tetragonal Ni3AgIn4 (P4/mmm), P4/mmm ordering, 33% unlike pairs by LAK (remark: doubtful: it includes the strain energy of another functional's geometry) => ΔE relative to the Im-3m configuration -33.84 meV atom⁻¹